When K2PdH2 [Fdd2, orthorhombic] (gap: HSE06, wavelength: 589, thickness: 500) is calculated with r²SCAN with independent particles and HSE06's gap, at long wavelengths, the n(0) (IPA) is 2.00 and the Δn(ω→0) in the IPA is 0.303.
When GaP (gap: HSE06, wavelength: 589, thickness: 500) is calculated with r²SCAN with independent particles and HSE06's gap, at long wavelengths, the n(0) (IPA) is 2.97 and the Δn(ω→0) in the IPA is 0.000. Measurements on it find a refractive index of 3.37 (sphalerite).